barium indate (Ba<sub>2</sub>In<sub>2</sub>O<sub>5</sub>) (C2/m) by r2SCAN -> Ba-projected mean phonon frequency 100 cm^-1, In-projected mean phonon frequency 170 cm^-1, O-projected mean phonon frequency 349 cm^-1
SrBiO<sub>2</sub>Br (Cmcm), Vac<sub>Bi</sub>, defect formation energy minimized over growth conditions by r2SCAN with HSE06 band edges -> formation energy at the VBM for charge state +3 3.65 eV, formation energy at the VBM for charge state +2 3.10 eV, formation energy at the VBM for charge state +1 3.50 eV, formation energy at the VBM for charge state 0 4.48 eV, formation energy at the VBM for charge state -2 7.16 eV, formation energy at the VBM for charge state -3 9.53 eV
C<sub>4</sub>H<sub>20</sub>FO<sub>4</sub>P (I4<sub>1</sub>/a) by r2SCAN+rVV10 -> ⟨V<sub>Bader</sub>⟩(C) 12.6 Å3, ⟨V<sub>Bader</sub>⟩(H) 4.0 Å3, ⟨V<sub>Bader</sub>⟩(P) 6.1 Å3, ⟨V<sub>Bader</sub>⟩(O) 18.6 Å3, ⟨V<sub>Bader</sub>⟩(F) 15.2 Å3
BaMnSnS4 (Fdd2) by r2SCAN+rVV10 -> energy above hull (E<sub>hull</sub>) 7 meV/atom, cohesive energy per atom 4.35 eV atom⁻¹, crystal density 3.85 g cm⁻³, E<sub>form</sub> (SOC) -1.286 eV atom⁻¹ [lab value: density = 3.74 g/cm³ (orthorhombic, directly measured density)]
C<sub>4</sub>H<sub>5</sub>FO<sub>2</sub> (P2<sub>1</sub>/c) by r2SCAN+rVV10 -> energy above hull (E<sub>hull</sub>) 218 meV/atom, cohesive energy per atom 4.71 eV atom⁻¹, crystal density 1.57 g cm⁻³
Sr2NiWO6 (C2/m) by r2SCAN+U shifted to the HSE06 gap -> refractive index in the long-wavelength limit 2.13, optical dielectric constant 4.52, real part of the complex refractive index at 589 nm 2.19, Δn (long-wavelength limit) 0.012, 589 nm birefringence 0.012, Abbe's number 24
chromium disilicide (CrSi<sub>2</sub>) (Fddd) by r2SCAN -> lattice parameter a 4.349 Å, cell length b 7.586 Å, c-axis length 8.412 Å, crystal density 5.178 g cm⁻³, average nearest-neighbor distance 2.449 Å, average nearest-neighbor distance around Cr (CN = 10) 2.491 Å [lab value: CrSi2 (C40, P6222): density = 4.91 g/cm³]
CsNb(PO<sub>4</sub>)<sub>2</sub> (C2/m) by r2SCAN -> percentage change in lattice constant a for a volume change of 1% 0.35, per cent change in b-axis length for a unit-cell volume change of 1 per cent 0.03, Δc/c (%) per 1% ΔV/V 0.59
AsSeI (P2<sub>1</sub>/c) by r2SCAN0 -> formation energy -0.19 eV atom⁻¹
intermetallic Ba<sub>2</sub>Ag<sub>3</sub>ZnGa<sub>4</sub> (P-4m2) by r2SCAN -> elastic tensor component C<sub>11</sub> 92.0 GPa, elastic tensor component C<sub>12</sub> 24.0 GPa, elastic tensor component C<sub>13</sub> 46.7 GPa, elastic tensor component C<sub>33</sub> 69.1 GPa, elastic tensor component C<sub>44</sub> 24.6 GPa, elastic tensor component C<sub>66</sub> 9.6 GPa
wurtzite-derived Zn<sub>2</sub>PN<sub>3</sub>, free holes by HSE06 + spin-orbit coupling -> 900 K Seebeck coefficient when doped to 1e+18 carriers per cubic centimeter 774 uV/K, 900 K Seebeck coefficient when doped to 1e+19 carriers per cubic centimeter 576 uV/K, 900 K Seebeck coefficient when doped to 1e+20 carriers per cubic centimeter 381 uV/K, 900 K Seebeck coefficient when doped to 1e+21 carriers per cubic centimeter 199 uV/K
Cs<sub>2</sub>Ba(O<sub>2</sub>)<sub>2</sub> (I-42d) by r2SCAN -> bulk elastic modulus 30 GPa
Rb<sub>2</sub>NpSbTe<sub>4</sub> (P2/m) by r2SCAN+rVV10 -> energy above hull (E<sub>hull</sub>) 10 meV/atom, cohesive energy per atom 3.43 eV atom⁻¹, crystal density 5.69 g cm⁻³, E<sub>form</sub> (SOC) -0.976 eV atom⁻¹
CaV4O10 (Pmm2) by r2SCAN+U and HSE06 -> optical dielectric constant 4.03, ionic dielectric constant 8.07, index of refraction (n) 2.01, birefringence magnitude 0.267, reflectance R (hν < E<sub>g</sub>) 0.112, clamped-ion polarisability 23.3 Å³ per formula unit
GaAl<sub>2</sub>In<sub>3</sub>P<sub>3</sub>Sb<sub>3</sub> (Pmm2) by PBEsol -> bulk elastic modulus 58 GPa
barium osmium oxide Ba<sub>3</sub>OsO<sub>7</sub> (P4/mbm) by r2SCAN -> hole effective mass in the ab plane 1.7 m_0, hole effective mass along the c axis 1.6 m_0
BSe, sheet, two layers, turned 180°, Se over Se by PET-OMAD-S+D3(BJ) (machine-learned potential) -> binding energy per unit area between the two layers 0.376 J m-2
V<sub>2</sub>AlC–6H-SiC(0001) interface by r2SCAN with HSE06 band edges (remark: this method failed its lab check) -> n-type Schottky barrier 0.12 eV, p-type Schottky barrier 2.79 eV
ScHf2Co3 (P4/mmm) by r2SCAN + spin-orbit coupling -> magnetocrystalline anisotropy constant 1.18 MJ/m³, MAE 0.23 meV per magnetic atom, magnetocrystalline anisotropy field μ₀H_A 11 T, magnetic hardness parameter κ 4.62, upper limit of the energy product 14 kJ/m³, total spin magnetisation (μ₀M_spin) 0.26 T
hexagonal elpasolite Cs<sub>2</sub>NaAlF<sub>6</sub> by r2SCAN (remark: without LO-TO splitting) -> highest phonon wavenumber at q = 0 (without LO–TO splitting) 624 cm^-1
InGaZnO4 (P2/m), Si on Ga's site next to a vacancy of O, an ordered alloy by HSE06 (remark: shallow levels aren't counted) -> highest stable charge state 3 e, min. stable charge state 1 e
Al<sub>2</sub>GeTe<sub>4</sub> (I-4) by r2SCAN+rVV10 shifted to the HSE06 gap -> calculated absorption onset relative to the band gap 0.99 eV, direct absorption edge (α = 10 μm⁻¹) 1.95 eV, direct contribution to the absorption coefficient at 589 nm 63 per μm, maximum theoretical PV efficiency for a 0.5-micrometer-thick absorber (direct absorption only) 9.2 %
lithium cadmium indium fluoride LiCdInF<sub>6</sub> (P4<sub>2</sub>nm) by r2SCAN -> E<sub>g</sub> (r2SCAN, no SOC) 4.70 eV
AlZr<sub>3</sub>Ti<sub>5</sub>WO<sub>20</sub> (P-1) by r2SCAN -> formation energy -3.31 eV atom⁻¹
LiBeN (P21/c), at 300 K by r2SCAN -> phonon thermal conductivity 17 W/m-K, lattice thermal conductivity κ<sub>pure</sub> of isotopically pure material 18 W/m-K, lattice thermal conductivity at a grain size of 100 nm 12 W/m-K, lattice thermal diffusivity α<sub>L</sub> 5.8 mm²/s, isochoric heat capacity per unit volume 2.93 MJ/(m³ K), anharmonic phonon line width in % of frequency (heat-capacity-weighted average) 0.98
orthorhombic arsenic pentoxide, S<sub>O</sub>, Wyckoff position 4a (0.21, 0.22, 0.25) by r2SCAN with HSE06 band edges -> ZPL position for electron capture by a center of charge +1 2.44 eV, mean phonon energy of the q → q − 1 electron-capture transition with q = +1 66 meV, PL peak position for radiative electron capture by the +1 charge state 1.51 eV
Cs<sub>2</sub>SrGeO<sub>4</sub> (P2<sub>1</sub>/c), temperature: 300 by HSE06 -> HSE06 BTE lattice thermal conductivity κ<sub>L</sub> in the best-conducting direction at room temperature 0.68 W/m-K, Tr(κ<sub>L</sub>)/3 of the isotope-pure crystal at room temperature from the phonon Boltzmann equation with HSE06 0.64 W/m-K, fractional four-phonon scattering rate Γ<sub>4</sub>/Γ<sub>tot</sub> of heat-carrying phonons at room temperature from the HSE06 Boltzmann transport equation (BTE) 17.0 %, HSE06 BTE mean free path Λ<sub>50</sub> at 50% thermal conductivity accumulation at room temperature 7.0 nm, κ<sub>ph</sub>(300 K) along a from HSE06 Boltzmann transport calculations 0.59 W/m-K, κ<sub>L</sub> along b at room temperature (BTE, HSE06) 0.64 W/m-K
Na(H<sub>3</sub>PO<sub>4</sub>)(HSO<sub>4</sub>) (P2<sub>1</sub>) by r2SCAN+rVV10 -> H 1s electron count per atom (filled states) 0.4, occupied H 1s band centre relative to the VBM -7.73 eV, P 3p electron count per atom (filled states) 1.1, occupied P 3p band centre relative to the VBM -5.65 eV, S 3p electron count per atom (filled states) 1.3, occupied S 3p band centre relative to the VBM -5.95 eV
barium chromium oxide BaCr<sub>2</sub>O<sub>4</sub> (Pmmn) by r2SCAN+U -> crystal density 5.37 g cm⁻³, energy relative to competing phases -64 meV/atom [lab value: BaCr2O4 (orthorhombic): density = 4.9 g/cm³]
BaO(100) deposited on hexagonal CuAlO<sub>2</sub>(10-10) by r2SCAN+rVV10 with HSE06 band edges -> valence-band edge of BaO above that of CuAlO<sub>2</sub> 0.70 eV, conduction-band edge of BaO above that of CuAlO<sub>2</sub> 0.42 eV
barium cerium oxide Ba<sub>2</sub>CeO<sub>4</sub> (Pbam) by r2SCAN -> V/N 18.6 Å³/atom
witherite (barium carbonate) (Pnma), Cu<sub>i</sub> by HSE06 -> (+/2+) level relative to the valence band maximum 0.95 eV, (+/2+) level's depth below the conduction band minimum 5.32 eV, (−/+) level relative to the valence band maximum 4.69 eV, (−/+) level's depth below the conduction band minimum 1.58 eV